First-principles data

Q: What does r2SCAN meta-GGA give for cubic Al1 Fe1 Os1 Ta1 [#216]?
A: The cell volume is 222.1 Å³ and the number of atoms in the cell is 16.

Q: What does mBEEF give for Rb2ZrClI4Br [I4mm]?
A: The volume of the conventional unit cell (18 atoms) is 760.1 Å³.